At the r²SCAN level, cubic Pt2Al3Ga in #224 shows a volume of the unit cell (12 atoms) of 206.1 Å³.

At the vdW-DF-cx level, rhombohedral Ge6AsTe6Br3 in #160 shows a unit cell volume (hexagonal axes) of 1503 Å³ and a number of formula units Z of 3.

At the rev-vdW-DF2 level, half-Heusler YAuSn shows a unit-cell volume of 304.0 Å³ and a number of formula units Z of 4.

According to GGA-PBEsol, orthorhombic Ti3As4 in #62 has a volume of the unit cell (Z = 4) of 495.0 Å³ and a volume per atom of 17.68 Å³.